Calculated properties

ThV2O7 (I4/mmm); DFT-r2SCAN; magnetic moment: 0.00 μB/atom
Li3Pd2H3 (I4/mmm); DFT-r2SCAN; magnetic moment: 0.00 μB/atom
VAuAl (P63/mmc); DFT-r2SCAN; magnetic moment: 0.00 μB/atom
CsAgCl2 (Cccm); DFT-r2SCAN; magnetic moment: 0.00 μB/atom